| compound | space group | theory | absorptive part ε_2 of the interband dielectric function averaged from 800 to 2500 nm |
|---|---|---|---|
| HfZrIn2 | Cmmm | r2SCAN | 17 |
| GaRh5Ti4 | #123 | r2SCAN | 29 |
| ZnRhSc | #189 | r2SCAN | 45 |
| ordered Zr0.8Ti0.2Ru | #123 | r2SCAN | 28 |
| BiPd6Ce | #123 | r2SCAN | 40 |
| MnCrNbTa | #99 | r2SCAN | 24 |
| Au2IrSc5 | #55 | r2SCAN | 32 |
| YSrSb | #139 | r²SCAN+rVV10 | 7.9 |